Rb2NaTiOF5 (space group I4mm) / r2SCAN + SOC / r2SCAN band gap with spin-orbit coupling: 4.54 eV
NaPHSe3 (space group C2/m) / r2SCAN + SOC / r2SCAN band gap with spin-orbit coupling: 1.58 eV
YSCl (space group Pmmn) / r2SCAN + SOC / r2SCAN band gap with spin-orbit coupling: 3.26 eV
YScSe3 (space group C2) / r2SCAN + SOC / r2SCAN band gap with spin-orbit coupling: 0.94 eV
BiAlGeO5 (space group C2/c) / r2SCAN + SOC / r2SCAN band gap with spin-orbit coupling: 2.58 eV
MgSb (space group Pbca) / r2SCAN + SOC / r2SCAN band gap with spin-orbit coupling: 1.12 eV
Na2CaPd2O6 (space group C2/m) / r2SCAN + SOC / r2SCAN band gap with spin-orbit coupling: 1.31 eV
K2MgZr2Se6 (space group C2/m) / r2SCAN + SOC / r2SCAN band gap with spin-orbit coupling: 1.30 eV
NaLu(SeO4)2 (space group C2/m) / r2SCAN + SOC / r2SCAN band gap with spin-orbit coupling: 4.35 eV
C13H12Cl2N2OZn (space group P-1) / r2SCAN + SOC / r2SCAN band gap with spin-orbit coupling: 2.26 eV